Simulation summary

formula  symmetry  method  result
Y2GeSiO7  Cm  MACE-MPA-0 (machine-learned potential)  conventional cell volume 307.5 Å³; number of atoms in the cell 22; volume per atom 13.98 Å³
rhombohedral Al₃Rh₄  R-3, #148  r²SCAN  conventional cell volume (hexagonal axes, 42 atoms) 562.4 Å³